GGA-PBE run on orthorhombic ZrCuRbS3 [Cmcm] finished: volume of the unit cell = 556.6 Å³, number of atoms in the cell = 24
rev-vdW-DF2 run on monoclinic Hf2SSe2Te [Pm] finished: volume of the unit cell = 154.5 Å³, number of formula units Z = 1, volume per atom = 25.74 Å³